DFT results

* LaCuSi [P63/mmc]: DFT-PBEsol unit cell volume (Z = 2) 124.3 Å³, volume per atom 20.72 Å³
* GaAlSb2 [P-4m2]: PET-MAD-S 1.6 (machine-learned potential) unit cell volume 117.0 Å³, number of formula units Z 1
* PO₂ [C2, No. 5]: HSE06+D3(BJ) unit cell volume 379.2 Å³, number of atoms in the cell 24, volume per atom 15.80 Å³
* C₈H₁₂Cl₆CuN₄S₂ [P1̄, No. 2]: r²SCAN+rVV10 volume of the conventional unit cell 877.1 Å³, number of formula units Z 2